Simulation summary

According to vdW-DF2, the (11-20) rhombohedral BeCd2ZnS4 surface (space group R3m) (film 5.8 angstroms in thickness) has a surface ionization energy of 6.37 eV.

At the DFT (r2SCAN) level, the (100) triclinic Li3Ga(BO3)2 surface (space group P-1) (O-terminated, with Li2B, O and O beneath, from the bulk band edges) shows a surface ionization energy of 6.38 eV.